Calculated properties

According to hybrid DFT (HSE06), a lutetium dopant on a hafnium site paired with a silicon dopant on a hafnium site in monoclinic HfO2 in P21/c (remark: the host may rearrange around Lu_Hf–Si_Hf(+1)) has a binding energy (positive if they attract) (Fermi level at the host's own trapped hole's level) of 0.48 eV.